Computed values

When PrP3O9·3H2O (No. 174) is calculated with HSE06 hybrid DFT, the ε_inf is 2.46, the n is 1.57, the birefringence is 0.049, the R (below E_g) is 0.049 and the electronic polarizability is 18.5 Å³ per formula unit.

When TeSe2O6 (R3) is calculated with HSE06 hybrid DFT, the ε_inf is 4.54, the n is 2.13, the birefringence is 0.314, the R (below E_g) is 0.130 and the electronic polarizability is 17.9 Å³ per formula unit.

We ran HSE06 hybrid DFT on Ca2Nb2O7 (P21) and found that its ε_inf is 4.18, its n is 2.04, its birefringence is 0.098, its R (below E_g) is 0.118 and its electronic polarizability is 17.2 Å³ per formula unit. Measurements on it find a refractive index of 2.16 (single crystal, middle principal value).

When Ca7(CN2)3F8 (No. 166) is calculated with r²SCANh, the ε_inf is 2.53, the lowest Γ-point optical vibrational wavenumber is 21 cm^-1 and the top of the phonon spectrum at Γ with the LO–TO correction applied is 2236 cm^-1.

We ran r²SCAN and r²SCAN+rVV10 on BaTm2S4 (No. 62) and found that its ε_inf is 5.52, its ε_ionic is 8.18, its n is 2.35, its birefringence is 0.061, its R (below E_g) is 0.162 and its electronic polarizability is 24.7 Å³ per formula unit.

When HgC4N2H4Cl2 (C2/m) is calculated with r²SCAN and r²SCAN+rVV10, the ε_inf is 3.44, the ε_ionic is 2.78, the n is 1.86, the birefringence is 0.145, the R (below E_g) is 0.090 and the electronic polarizability is 17.9 Å³ per formula unit.

We ran HSE06 hybrid DFT on In2Te2S (No. 12) and found that its ε_inf is 6.38, its n is 2.53, its birefringence is 0.286, its R (below E_g) is 0.187 and its electronic polarizability is 26.6 Å³ per formula unit.

We ran r²SCAN+U and HSE06 on NbWO5 (C2/c) (remark: has imaginary modes) and found that its ε_inf is 6.03, its n is 2.46, its birefringence is 0.366, its R (below E_g) is 0.177, its electronic polarizability is 12.8 Å³ per formula unit and its frequency of the highest polar LO mode is 989 cm^-1.

When MnIn3O6 (R-3) is calculated with r²SCAN+U and HSE06, the ε_inf is 4.73, the ε_ionic is 7.72, the n is 2.18, the birefringence is 0.006, the R (below E_g) is 0.137 and the electronic polarizability is 16.5 Å³ per formula unit.

When KCd(NO2)3 (No. 146) is calculated with HSE06 hybrid DFT, the ε_inf is 2.56, the n is 1.60, the birefringence is 0.004, the R (below E_g) is 0.053 and the electronic polarizability is 12.3 Å³ per formula unit.

When Ba3Ga4O9 (No. 2) is calculated with HSE06 hybrid DFT, the ε_inf is 3.08, the n is 1.76, the birefringence is 0.017, the R (below E_g) is 0.075 and the electronic polarizability is 26.2 Å³ per formula unit.

When Ba7Mo4O19 (No. 12) is calculated with r²SCANh, the ε_inf is 4.39, the lowest Γ-point optical vibrational wavenumber is -35 cm^-1 and the top of the phonon spectrum at Γ with the LO–TO correction applied is 857 cm^-1.

When layered perovskite Li2La2Ti3O10 is calculated with r2SCAN meta-GGA, the ε_inf is 5.05, the ε_ionic is 102, the n is 2.25, the birefringence is 0.116, the R (below E_g) is 0.148 and the electronic polarizability is 26.8 Å³ per formula unit.

We ran r2SCAN meta-GGA on Ag3AsO4 (No. 15) and found that its ε_inf is 5.05, its ε_ionic is 4.57, its n is 2.25, its birefringence is 0.065, its R (below E_g) is 0.147 and its electronic polarizability is 16.1 Å³ per formula unit.

When Pr2O2S (No. 164) is calculated with r2SCAN meta-GGA, the ε_inf is 4.89, the ε_ionic is 8.73, the n is 2.21, the birefringence is 0.001, the R (below E_g) is 0.142 and the electronic polarizability is 13.0 Å³ per formula unit.

When rutile NiF2 (No. 136) is calculated with HSE06 hybrid DFT, the ε_inf is 2.45, the n is 1.57, the birefringence is 0.033, the R (below E_g) is 0.049 and the electronic polarizability is 2.60 Å³ per formula unit. When it is measured, the refractive index is 1.56.

When cubic nickel iodine boracite (Ni3B7O13I) is calculated with r²SCAN+U and HSE06, the ε_inf is 3.78, the ε_ionic is 19.7, the n is 1.94, the birefringence is 0.000, the R (below E_g) is 0.103 and the electronic polarizability is 25.1 Å³ per formula unit.

When NaCrGe2O6 (No. 15) is calculated with HSE06 hybrid DFT, the ε_inf is 3.41, the n is 1.85, the birefringence is 0.029, the R (below E_g) is 0.089 and the electronic polarizability is 12.2 Å³ per formula unit.

When Cd2ZnTe3 (No. 9) is calculated with r²SCAN and r²SCAN+rVV10, the ε_inf is 7.65, the ε_ionic is 2.88, the n is 2.77, the birefringence is 0.013, the R (below E_g) is 0.220 and the electronic polarizability is 31.8 Å³ per formula unit.

We ran r²SCAN and r²SCAN+rVV10 on HgReO4 (P21/c) and found that its ε_inf is 4.03, its ε_ionic is 4.64, its n is 2.01, its birefringence is 0.154, its R (below E_g) is 0.112 and its electronic polarizability is 11.8 Å³ per formula unit.

We ran r²SCAN+U and HSE06 on CoMn2SiO4 (No. 8) and found that its ε_inf is 5.01, its ε_ionic is 6.04, its n is 2.24, its birefringence is 0.170, its R (below E_g) is 0.146 and its electronic polarizability is 13.3 Å³ per formula unit.

We ran HSE06 hybrid DFT on CsPdCl3 (No. 72) and found that its ε_inf is 3.19, its n is 1.79, its birefringence is 0.384, its R (below E_g) is 0.080 and its electronic polarizability is 15.0 Å³ per formula unit.

We ran r²SCAN and HSE06 on CaPdF5 (No. 15) and found that its ε_inf is 2.68, its ε_ionic is 3.16, its n is 1.64, its birefringence is 0.207, its R (below E_g) is 0.058 and its electronic polarizability is 9.24 Å³ per formula unit.

When SrPd2F8 (No. 12) is calculated with HSE06 hybrid DFT, the ε_inf is 2.92, the n is 1.71, the birefringence is 0.257, the R (below E_g) is 0.069 and the electronic polarizability is 15.5 Å³ per formula unit.